Computed values

According to r²SCAN, the (100) face of V₂CuAl (P2₁/m, #11) (terminated by VCu over VAl) has a work function φ of 4.50 eV. At the r²SCAN level, the (111) surface of purple plague (AuAl2) (Fm-3m) (ending in Al over Au) shows a work function φ of 4.50 eV. At the r²SCAN level, the (101̄0) face of TiNb₃S₆ (P6₃22, #182) (terminated by half a layer of Nb₂S₄ over TiNb₂S₄) shows a work function φ of 4.41 eV. According to r²SCAN, the (0001) face of Hf₄C₃N (R3̄m, #166) (terminated by half a layer of N over Hf) has a work function φ of 5.00 eV. At the HSE06 level, the (100) face of Pd₅Au₂Sb (I4/mmm, #139) (8.2-Å-thick slab) shows a work function φ of 4.93 eV. According to r²SCAN, the (001) face of Sr₂Pt₃AuGa₄ (P4̄m2, #115) (terminated by Ga over PtAu) has a work function φ of 4.48 eV. At the r²SCAN level, the (111) face of Ta₃Al₂C (P4₁32, #213) (terminated by Ta (out of Ta₃C) over Al) shows a work function φ of 4.13 eV. According to r²SCAN, the (110) surface of RuIr5 (P4/mmm) (5.7 Å film) has a work function φ of 5.29 eV. According to PBEsol, the (101̄1) face of YZr₃ (P6₃/mmc, #194) (7.7-Å-thick slab) has a work function φ of 3.38 eV. At the r²SCAN level, the (0001) surface of LaPt2In (P63/mmc) (ending in La over Pt) shows a work function φ of 2.30 eV. At the r2SCAN+rVV10 level, the (101) face of HfRuTe₄ (Pnma, #62) shows a work function φ of 4.89 eV. At the r²SCAN level, the (0001) surface of Mg8Hg4Ti8O11 (R-3m) shows a work function φ of 4.20 eV. At the r2SCAN+rVV10 level, the (001) surface of Sc2BiO (P4/nmm) shows a work function φ of 3.27 eV. According to r²SCAN, the (100) face of DyZn₁₂ (I4/mmm, #139) (terminated by Zn over Zn and 4 Zn) has a work function φ of 4.25 eV. According to r²SCAN, the (101) face of LaNiPdSi₂ (I4̄m2, #119) (terminated by La over Ni) has a work function φ of 1.98 eV. According to r²SCAN, the (101̄1) face of MnNi₄Ga₃ (R3̄m, #166) (terminated by half a layer of Ga over Ni, Ga, Ni and Ga) has a work function φ of 4.56 eV. According to r²SCAN, the (110) face of pyrite-type SiP₂ (Pa3̄, #205) (terminated by half a layer of P over Si₂P₂) has a work function φ of 5.09 eV. According to r²SCAN, the (110) face of TiRhCoZn (F4̄3m, #216) (6.2-Å-thick slab) has a work function φ of 4.48 eV. At the r²SCAN level, the (001) face of alpha-ZrSi (Pnma, #62) shows a work function φ of 3.54 eV. According to r²SCAN, the (101̄1) face of ScRh₃Si₇ (R3̄c, #167) (terminated by Si over RhSi and Si) has a work function φ of 4.47 eV. According to r²SCAN, the (112̄0) face of Hf₄Sb₂AsP (P3̄m1, #164) (9.5-Å-thick slab) has a work function φ of 4.06 eV. At the r²SCAN level, the (001) face of La₂NiCuGe₄ (Amm2, #38) (terminated by Cu over 2 Ge) shows a work function φ of 4.54 eV. At the r²SCAN level, the (0001) surface of YZnGa (P63/mmc) (ending in Y over ZnGa) shows a work function φ of 2.85 eV. At the r²SCAN level, the (211) face of γ-CuBe shows a work function φ of 4.48 eV. According to r²SCAN, the (10-12) surface of LaMgPd2Ge2 (P-3m1) (ending in Ge over LaMgPd2) has a work function φ of 3.98 eV. At the r²SCAN level, the (100) face of HfOsAs (F4̄3m, #216) shows a work function φ of 3.63 eV. At the r²SCAN level, the (110) face of MoSi2-type Au₂Al shows a work function φ of 4.80 eV. At the r²SCAN level, the (101) surface of Ce3Ni2B2N3 (I4/mmm) (ending in half a plane of N over Ce and Ni) shows a work function φ of 3.04 eV. According to r²SCAN, the (101̄0) face of DyCuGe (P6₃mc, #186) (terminated by CuGe over 2 Dy) has a work function φ of 4.37 eV. At the r²SCAN level, the (0001) face of HfPdGa (P6̄2c, #190) (terminated by Pd over 3 Ga) shows a work function φ of 4.43 eV. At the PBEsol level, the (100) face of Hf₂NiZnN (P4/nmm, #129) (10.2-Å-thick slab) shows a work function φ of 3.88 eV. According to r²SCAN, the (001) face of HfCoSi (Pnma, #62) (terminated by Hf over Si) has a work function φ of 3.44 eV.